Computed values

Compound; Space group; Method; Result
Rb2Pa2NpSe6; C2/m; r²SCAN+rVV10 shifted to the HSE06 gap; "refractive index in the long-wavelength limit 3.10; electronic part of the relative permittivity (εel) 9.58; index of refraction n for 589 nm light 2.52; long-wavelength Δn 1.317; birefringence at 589 nm 0.513; photon energy at which the direct absorption coefficient reaches 1 μm⁻¹ 0.38 eV"
K2AgAuCl6; C2/m; r²SCAN+rVV10 shifted to the HSE06 gap; "refractive index in the long-wavelength limit 2.74; electronic part of the relative permittivity (εel) 7.48; long-wavelength Δn 1.371; birefringence at 589 nm 1.481; photon energy at which the direct absorption coefficient reaches 1 μm⁻¹ 1.12 eV"
Cs3Sr2UTe6; C2/m; r²SCAN+rVV10 shifted to the HSE06 gap; "refractive index in the long-wavelength limit 2.43; electronic part of the relative permittivity (εel) 5.89; index of refraction n for 589 nm light 2.41; long-wavelength Δn 0.085; birefringence at 589 nm 0.291; photon energy at which the direct absorption coefficient reaches 1 μm⁻¹ 1.61 eV"
ZnTi2O2(PO4)2; Fdd2; r²SCAN shifted to the HSE06 gap; "refractive index in the long-wavelength limit 1.89; electronic part of the relative permittivity (εel) 3.57; index of refraction n for 589 nm light 1.94; long-wavelength Δn 0.116; birefringence at 589 nm 0.134; V-number 27"
defect chalcopyrite CdAl2Se4; I-4; r²SCAN+rVV10 shifted to the HSE06 gap; "refractive index in the long-wavelength limit 2.38; electronic part of the relative permittivity (εel) 5.66; index of refraction n for 589 nm light 2.51; long-wavelength Δn 0.019; birefringence at 589 nm 0.021; V-number 14"
Rb2SnI2Br2; I4/mmm; r²SCAN+rVV10 shifted to the HSE06 gap; "refractive index in the long-wavelength limit 2.20; electronic part of the relative permittivity (εel) 4.84; index of refraction n for 589 nm light 2.20; long-wavelength Δn 0.202; birefringence at 589 nm 0.003; photon energy at which the direct absorption coefficient reaches 1 μm⁻¹ 1.44 eV"
Ca3SnSi2O9; P21/c; r²SCAN shifted to the HSE06 gap; "refractive index in the long-wavelength limit 1.72; electronic part of the relative permittivity (εel) 2.94; index of refraction n for 589 nm light 1.73; long-wavelength Δn 0.007; birefringence at 589 nm 0.008; V-number 56"
Mg2ZnCl6; P-31m; r²SCAN+rVV10 shifted to the HSE06 gap; "refractive index in the long-wavelength limit 1.76; electronic part of the relative permittivity (εel) 3.09; index of refraction n for 589 nm light 1.78; long-wavelength Δn 0.031; birefringence at 589 nm 0.033; V-number 49"
ordered Ba0.5Sr0.5Fe2O4; Imm2; r²SCAN+U shifted to the HSE06 gap; "refractive index in the long-wavelength limit 1.94; electronic part of the relative permittivity (εel) 3.78; index of refraction n for 589 nm light 2.00; long-wavelength Δn 0.019; birefringence at 589 nm 0.019; V-number 22"
KGe(CO3)(PO4); P21; r²SCAN shifted to the HSE06 gap; "refractive index in the long-wavelength limit 1.59; electronic part of the relative permittivity (εel) 2.54; index of refraction n for 589 nm light 1.60; long-wavelength Δn 0.103; birefringence at 589 nm 0.107; V-number 73"
Ag2In2SiS6; Cc; r²SCAN shifted to the HSE06 gap; "refractive index in the long-wavelength limit 2.39; electronic part of the relative permittivity (εel) 5.69; index of refraction n for 589 nm light 2.55; long-wavelength Δn 0.033; birefringence at 589 nm 0.040; photon energy at which the direct absorption coefficient reaches 1 μm⁻¹ 2.40 eV"
Na5CoH8; Cmmm; r²SCAN shifted to the HSE06 gap; "refractive index in the long-wavelength limit 1.61; electronic part of the relative permittivity (εel) 2.58; index of refraction n for 589 nm light 1.64; long-wavelength Δn 0.018; birefringence at 589 nm 0.021; V-number 28"
BiAmO3; C2/m; r²SCAN shifted to the HSE06 gap; "refractive index in the long-wavelength limit 2.27; electronic part of the relative permittivity (εel) 5.16; index of refraction n for 589 nm light 2.49; long-wavelength Δn 0.113; birefringence at 589 nm 0.171; photon energy at which the direct absorption coefficient reaches 1 μm⁻¹ 2.03 eV"
C7H12O6; P21; r²SCAN+rVV10 shifted to the HSE06 gap; "refractive index in the long-wavelength limit 1.57; electronic part of the relative permittivity (εel) 2.46; index of refraction n for 589 nm light 1.58; long-wavelength Δn 0.064; birefringence at 589 nm 0.067; V-number 71"
Rb3HoTm2S6; C2/m; r²SCAN+rVV10 shifted to the HSE06 gap; "refractive index in the long-wavelength limit 2.15; electronic part of the relative permittivity (εel) 4.61; index of refraction n for 589 nm light 2.24; long-wavelength Δn 0.079; birefringence at 589 nm 0.099; V-number 17"
BiTiTeO6; P-31c; r²SCAN shifted to the HSE06 gap; "refractive index in the long-wavelength limit 3.06; electronic part of the relative permittivity (εel) 9.35; long-wavelength Δn 0.343; birefringence at 589 nm 0.749; photon energy at which the direct absorption coefficient reaches 1 μm⁻¹ 0.97 eV; computed optical absorption onset relative to Eg 0.30 eV"
Na2CeAs2; P-3m1; r²SCAN+rVV10 shifted to the HSE06 gap; "refractive index in the long-wavelength limit 3.18; electronic part of the relative permittivity (εel) 10.1; index of refraction n for 589 nm light 3.89; long-wavelength Δn 0.582; birefringence at 589 nm 0.683; photon energy at which the direct absorption coefficient reaches 1 μm⁻¹ 1.62 eV"
NH4Y(C2O4)(SO4)·H2O; P21/c; r²SCAN+rVV10 shifted to the HSE06 gap; "refractive index in the long-wavelength limit 1.65; electronic part of the relative permittivity (εel) 2.71; index of refraction n for 589 nm light 1.66; long-wavelength Δn 0.033; birefringence at 589 nm 0.038; V-number 58"
RbLiFe2Cl6; P1; r²SCAN+U+rVV10 shifted to the HSE06 gap; "refractive index in the long-wavelength limit 1.70; electronic part of the relative permittivity (εel) 2.90; index of refraction n for 589 nm light 1.73; long-wavelength Δn 0.025; birefringence at 589 nm 0.029; V-number 34"
CsLi2TeCl; I4mm; r²SCAN+rVV10 shifted to the HSE06 gap; "refractive index in the long-wavelength limit 1.93; electronic part of the relative permittivity (εel) 3.74; index of refraction n for 589 nm light 2.01; long-wavelength Δn 0.011; birefringence at 589 nm 0.016; V-number 18"
CrTeBr; P3m1; r²SCAN+rVV10 shifted to the HSE06 gap; "refractive index in the long-wavelength limit 2.76; electronic part of the relative permittivity (εel) 7.61; index of refraction n for 589 nm light 3.33; long-wavelength Δn 0.352; birefringence at 589 nm 0.496; photon energy at which the direct absorption coefficient reaches 1 μm⁻¹ 2.24 eV"
Ag5Au3S4; P1; r²SCAN shifted to the HSE06 gap; "refractive index in the long-wavelength limit 2.97; electronic part of the relative permittivity (εel) 8.82; index of refraction n for 589 nm light 3.62; long-wavelength Δn 0.219; birefringence at 589 nm 0.517; photon energy at which the direct absorption coefficient reaches 1 μm⁻¹ 1.83 eV"
Cs2BaCu2F7; I4/mmm; r²SCAN shifted to the HSE06 gap; "refractive index in the long-wavelength limit 2.49; electronic part of the relative permittivity (εel) 6.19; index of refraction n for 589 nm light 1.36; long-wavelength Δn 1.635; birefringence at 589 nm 0.451; photon energy at which the direct absorption coefficient reaches 1 μm⁻¹ 0.66 eV"
Na2Sn3Cl8; C2/m; r²SCAN+rVV10 shifted to the HSE06 gap; "refractive index in the long-wavelength limit 1.98; electronic part of the relative permittivity (εel) 3.93; index of refraction n for 589 nm light 2.06; long-wavelength Δn 0.013; birefringence at 589 nm 0.012; V-number 16"